DFT results

crystal & space group & theory & result \\
\hline
NbVSn & I4mm & r2SCAN meta-GGA & quadrupole coupling size (V) 1.50 MHz; highest NQR line (V) 0.322 MHz; field gradient Vzz (Sn) -10.6 ×10²¹ V/m²; field gradient's asymmetry (Sn) 0.00 \\
C$_{6}$H$_{8}$Cl$_{2}$N$_{2}$Pt & P2/c & r²SCAN+rVV10 & quadrupole coupling size (Cl) 34.3 MHz; highest NQR line (Cl) 17.2 MHz \\
Ti$_{2}$Pd$_{2}$Zn$_{3}$ & C2/m & r2SCAN meta-GGA & quadrupole coupling size (Pd) 95.9 MHz; highest NQR line (Pd) 27.0 MHz \\
LaScSb2 & R-3m & r²SCAN+rVV10 & quadrupole coupling size (Sc) 0.432 MHz; highest NQR line (Sc) 0.093 MHz; field gradient Vzz (Sb) 0.81 ×10²¹ V/m²; field gradient's asymmetry (Sb) 0.00; quadrupole coupling size (Sb) 10.7 MHz; highest NQR line (Sb) 3.21 MHz \\
usovite (Ba$_{2}$CaMgAl$_{2}$F$_{14}$) & - & r2SCAN meta-GGA & quadrupole coupling size (Ca) 3.82 MHz; highest NQR line (Ca) 0.798 MHz; field gradient Vzz (Mg) -1.43 ×10²¹ V/m²; field gradient's asymmetry (Mg) 0.80; quadrupole coupling size (Mg) 6.87 MHz; highest NQR line (Mg) 1.88 MHz \\
C$_{6}$H$_{7}$IN$_{2}$S & P-1 & r²SCAN+rVV10 & quadrupole coupling size (I) 88.7 MHz; highest NQR line (I) 23.6 MHz \\
HfTaNb$_{2}$C$_{4}$ & P2/m & r2SCAN meta-GGA & quadrupole coupling size (Ta) 383 MHz; highest NQR line (Ta) 80.2 MHz \\
BTO & C2/m & r2SCAN meta-GGA & quadrupole coupling size (Ti) 33.5 MHz; highest NQR line (Ti) 7.17 MHz \\
Mn$_{2}$Co$_{2}$Ni$_{2}$InAl & P-4m2 & r2SCAN meta-GGA & quadrupole coupling size (Ni) 0.943 MHz; highest NQR line (Ni) 0.540 MHz; field gradient Vzz (In) -0.26 ×10²¹ V/m²; field gradient's asymmetry (In) 0.00; quadrupole coupling size (In) 4.84 MHz; highest NQR line (In) 0.806 MHz \\
CaCuGa$_{4}$ & Cmcm & r2SCAN meta-GGA & quadrupole coupling size (Cu) 0.783 MHz; highest NQR line (Cu) 0.431 MHz \\
Rb$_{2}$Pt(H$_{2}$O$_{2}$)(CN)$_{4}$ & C2/c & r2SCAN meta-GGA & quadrupole coupling size (O) 17.3 MHz; highest NQR line (O) 4.78 MHz; field gradient Vzz (H) 3.08 ×10²¹ V/m²; field gradient's asymmetry (H) 0.23; quadrupole coupling size (H) 0.213 MHz; highest NQR line (H) 0.172 MHz \\
Ti$_{2}$VSb & P4$_{2}$/mmc & r2SCAN meta-GGA & quadrupole coupling size (V) 2.32 MHz; highest NQR line (V) 0.497 MHz; field gradient Vzz (Sb) -4.94 ×10²¹ V/m²; field gradient's asymmetry (Sb) 0.93; quadrupole coupling size (Sb) 64.9 MHz; highest NQR line (Sb) 17.3 MHz \\
Ca$_{2}$NbVO$_{6}$ & P-1 & r²SCAN+U & quadrupole coupling size (Nb) 23.7 MHz; highest NQR line (Nb) 3.93 MHz; field gradient Vzz (V) -8.43 ×10²¹ V/m²; field gradient's asymmetry (V) 0.07; quadrupole coupling size (V) 10.6 MHz; highest NQR line (V) 2.27 MHz \\
KCrF6 & R-3 & r²SCAN+U & quadrupole coupling size (Cr) 45.5 MHz; highest NQR line (Cr) 22.7 MHz; field gradient Vzz (F) 9.62 ×10²¹ V/m²; field gradient's asymmetry (F) 0.46 \\
BaMgGaAl$_{2}$ & Imm2 & r2SCAN meta-GGA & quadrupole coupling size (Mg) 5.59 MHz; highest NQR line (Mg) 1.66 MHz; field gradient Vzz (Ga) 1.89 ×10²¹ V/m²; field gradient's asymmetry (Ga) 0.95; quadrupole coupling size (Ga) 7.82 MHz; highest NQR line (Ga) 4.46 MHz \\
TaNbSi2As2 & P4mm & r2SCAN meta-GGA & quadrupole coupling size (Nb) 38.3 MHz; highest NQR line (Nb) 6.38 MHz; field gradient Vzz (Si) -4.33 ×10²¹ V/m²; field gradient's asymmetry (Si) 0.08 \\
HgGe$_{2}$S$_{4}$ & I4/m & r²SCAN+rVV10 & quadrupole coupling size (S) 28.0 MHz; highest NQR line (S) 14.7 MHz \\
YFeCuSi$_{2}$ & I-4m2 & r2SCAN meta-GGA & quadrupole coupling size (Cu) 3.24 MHz; highest NQR line (Cu) 1.64 MHz; field gradient Vzz (Si) -2.14 ×10²¹ V/m²; field gradient's asymmetry (Si) 0.87 \\